At the DFT (r2SCAN) level, CsCu3Zn2Ti2O10Cl [P-3m1] shows a conventional cell volume (Z = 1) of 295.6 Å³.

At the DFT-PBEsol level, monoclinic Ti2Cu3 [No. 12] shows a conventional cell volume (10 atoms) of 133.9 Å³ and a volume per atom of 13.39 Å³.

At the DFT (LDA) level, orthorhombic SiGe [No. 51] shows a conventional cell volume of 83.59 Å³ and a number of formula units Z of 2.

At the r2SCAN+rVV10 level, NiAs-type MgPo [P63/mmc] shows a conventional cell volume of 113.8 Å³ and a number of formula units Z of 2.

At the DFT (r2SCAN) level, TiPtZn2 [F-43m] shows a conventional cell volume (16 atoms) of 232.6 Å³.

At the r2SCAN+rVV10 level, CoAgCu2Al6 [P3m1] shows a conventional cell volume (10 atoms) of 147.7 Å³ and a volume per atom of 14.77 Å³.

According to DFT (r2SCAN), YRuIn5 [P4/mmm] has a conventional cell volume (7 atoms) of 160.2 Å³.

At the rVV10 level, AgSe2O5 [C2/c] shows a conventional cell volume (32 atoms) of 493.3 Å³.

At the DFT (r2SCAN) level, orthorhombic Ba6Mg20In3 [No. 44] shows a conventional cell volume of 1713 Å³ and a number of formula units Z of 2.

According to r2SCAN+D3(BJ), C4H6N4O4 [R-3] has a conventional cell volume (hexagonal axes, Z = 18) of 2902 Å³.

According to DFT (r2SCAN), delafossite CuAlO2 [No. 166] has a conventional cell volume (hexagonal axes, Z = 3) of 118.8 Å³.

According to MEAM (force field), L12 Fe3Pt [Pm-3m] has a conventional cell volume (Z = 1) of 50.44 Å³.

At the DFT (r2SCAN) level, trigonal InGa5P3As3 [No. 156] shows a conventional cell volume (12 atoms) of 268.4 Å³.

At the r2SCAN+D3(BJ) level, monoclinic AlSe [No. 12] (remark: doubtful) shows a conventional cell volume (Z = 4) of 209.6 Å³ and a volume per atom of 26.20 Å³.

According to MACE-MPA-0 (machine-learned potential), orthorhombic SrNiIn3 [No. 42] has a conventional cell volume (20 atoms) of 505.4 Å³ and a volume per atom of 25.27 Å³.

At the DFT-PBEsol level, monoclinic ZrTa2NbSi2 [No. 8] shows a conventional cell volume (Z = 2) of 198.1 Å³.

According to PET-OMat-S (machine-learned potential), rhombohedral TiNb4 [No. 166] has a conventional cell volume (hexagonal axes, Z = 3) of 270.9 Å³ and a volume per atom of 18.06 Å³.

At the DFT (r2SCAN) level, cubic Sr2PbHfO6 [No. 225] shows a conventional cell volume of 578.2 Å³ and a number of atoms in the cell of 40.

According to DFT (r2SCAN), rhombohedral Mg7Al10 [No. 166] has a conventional cell volume (hexagonal axes) of 1028 Å³ and a number of formula units Z of 3.

According to DFT (r2SCAN), tetragonal Y5Ir2Au [No. 140] has a conventional cell volume of 782.7 Å³ and a number of formula units Z of 4.

At the GFN1-xTB (tight binding) level, rhombohedral ordered In0.25Ga0.75P0.75As0.25 [No. 160] shows a conventional cell volume (hexagonal axes) of 561.7 Å³, a number of atoms in the cell of 24 and a volume per atom of 23.40 Å³.

At the optPBE-vdW level, hexagonal YRu3AlSn [No. 194] shows a conventional cell volume of 223.4 Å³, a number of formula units Z of 2 and a volume per atom of 18.61 Å³.

At the DFT (r2SCAN) level, tetragonal CaCuAuGe2 [No. 119] shows a conventional cell volume (10 atoms) of 188.6 Å³.

At the DFT-PBEsol level, trigonal CdGa2HfO6 [No. 164] shows a conventional cell volume of 117.1 Å³ and a number of atoms in the cell of 10.

At the DFT (r2SCAN) level, Y3Cu2Ag [P4/mmm] shows a conventional cell volume of 130.7 Å³, a number of atoms in the cell of 6 and a volume per atom of 21.78 Å³.

According to DFT (r2SCAN), SrLaSnSbO7 [Imma] has a conventional cell volume of 606.8 Å³ and a number of atoms in the cell of 44.

At the HSE06+D3 level, InGa3Te4 [R3m] shows a conventional cell volume (hexagonal axes) of 774.8 Å³ and a number of formula units Z of 3.

At the DFT (LDA) level, tetragonal ordered NaBr0.5I0.5 [No. 123] shows a conventional cell volume of 111.1 Å³ and a number of atoms in the cell of 4.

According to DFT (r2SCAN), monoclinic Ba2Sr(BO3)2 [No. 12] has a conventional cell volume of 323.6 Å³ and a number of atoms in the cell of 22.

At the DFT-PBEsol level, tetragonal AgLiCdSiS4 [No. 82] shows a conventional cell volume (16 atoms) of 332.6 Å³.

At the Stillinger-Weber (force field) level, orthorhombic Zn5S2Se2Te [No. 44] shows a conventional cell volume of 456.7 Å³ and a number of formula units Z of 2.

At the MACE-MPA-0 (machine-learned potential) level, tetragonal HgZnSTe [No. 115] shows a conventional cell volume of 225.2 Å³, a number of formula units Z of 2 and a volume per atom of 28.15 Å³.